DFT results

Q: What does DFT-PBE give for NbWCr2N2 (P4mm)?
A: The unit cell volume (Z = 1) is 65.91 Å³ and the volume per atom is 10.98 Å³.